ZnIn4Ga3 in C2/m was studied in r²SCAN, where its volume-normalised absorption cross-section of a small spherical particle in water over 400–700 nm equals 3.8 μm²/μm³ and its volume-normalised absorption cross-section of a small spherical particle in water over 700–1350 nm equals 1.3 μm²/μm³.

Within r²SCAN, Ca2Pt4GaGe3 in P-4m2 is found to have a volume-normalised absorption cross-section of a small spherical particle in water over 400–700 nm of 29 μm²/μm³ and a volume-normalised absorption cross-section of a small spherical particle in water over 700–1350 nm of 5.3 μm²/μm³.

Within r²SCAN, ZrVB2 in Amm2 is found to have a volume-normalised absorption cross-section of a small spherical particle in water over 400–700 nm of 12 μm²/μm³ and a volume-normalised absorption cross-section of a small spherical particle in water over 700–1350 nm of 4.1 μm²/μm³.

ScHf3Ir2 in Pmc21 was studied in r²SCAN, where its volume-normalised absorption cross-section of a small spherical particle in water over 400–700 nm equals 13 μm²/μm³ and its volume-normalised absorption cross-section of a small spherical particle in water over 700–1350 nm equals 5.8 μm²/μm³.

Within r²SCAN, Sc5W2C7 in Cmmm is found to have a volume-normalised absorption cross-section of a small spherical particle in water over 400–700 nm of 12 μm²/μm³ and a volume-normalised absorption cross-section of a small spherical particle in water over 700–1350 nm of 6.1 μm²/μm³.

Within r²SCAN, Sc3Cu4Si4 in Immm is found to have a volume-normalised absorption cross-section of a small spherical particle in water over 400–700 nm of 18 μm²/μm³ and a volume-normalised absorption cross-section of a small spherical particle in water over 700–1350 nm of 6.6 μm²/μm³.

Zr2Se2S in Immm was studied in r²SCAN, where its volume-normalised absorption cross-section of a small spherical particle in water over 400–700 nm equals 14 μm²/μm³ and its volume-normalised absorption cross-section of a small spherical particle in water over 700–1350 nm equals 18 μm²/μm³.

Within r²SCAN, MgCu4Si2 in R-3m is found to have a volume-normalised absorption cross-section of a small spherical particle in water over 400–700 nm of 16 μm²/μm³ and a volume-normalised absorption cross-section of a small spherical particle in water over 700–1350 nm of 8.3 μm²/μm³.

NiPd3Se8 in C2/m was studied in r2SCAN+rVV10, where its volume-normalised absorption cross-section of a small spherical particle in water over 400–700 nm equals 15 μm²/μm³ and its volume-normalised absorption cross-section of a small spherical particle in water over 700–1350 nm equals 4.0 μm²/μm³.

Within r²SCAN, HfNbSi in P4/nmm is found to have a volume-normalised absorption cross-section of a small spherical particle in water over 400–700 nm of 12 μm²/μm³ and a volume-normalised absorption cross-section of a small spherical particle in water over 700–1350 nm of 4.9 μm²/μm³.

Within r²SCAN, LaZrAsO in P4/nmm is found to have a volume-normalised absorption cross-section of a small spherical particle in water over 400–700 nm of 9.4 μm²/μm³ and a volume-normalised absorption cross-section of a small spherical particle in water over 700–1350 nm of 12 μm²/μm³.

Ti6Ga2C in P4/mmm was studied in r²SCAN, where its volume-normalised absorption cross-section of a small spherical particle in water over 400–700 nm equals 13 μm²/μm³ and its volume-normalised absorption cross-section of a small spherical particle in water over 700–1350 nm equals 5.0 μm²/μm³.

Within r²SCAN, Ba5Pb3 in I4/mcm is found to have a volume-normalised absorption cross-section of a small spherical particle in water over 400–700 nm of 19 μm²/μm³ and a volume-normalised absorption cross-section of a small spherical particle in water over 700–1350 nm of 4.1 μm²/μm³.

Sr2Pt2In in C2/c was studied in r²SCAN, where its volume-normalised absorption cross-section of a small spherical particle in water over 400–700 nm equals 24 μm²/μm³ and its volume-normalised absorption cross-section of a small spherical particle in water over 700–1350 nm equals 5.5 μm²/μm³.

Hf4SiN3 in P6_3/mmc was studied in r²SCAN, where its volume-normalised absorption cross-section of a small spherical particle in water over 400–700 nm equals 19 μm²/μm³ and its volume-normalised absorption cross-section of a small spherical particle in water over 700–1350 nm equals 3.6 μm²/μm³.

LaY2Cu4Ge4 in Immm was studied in r²SCAN, where its volume-normalised absorption cross-section of a small spherical particle in water over 400–700 nm equals 11 μm²/μm³ and its volume-normalised absorption cross-section of a small spherical particle in water over 700–1350 nm equals 5.1 μm²/μm³.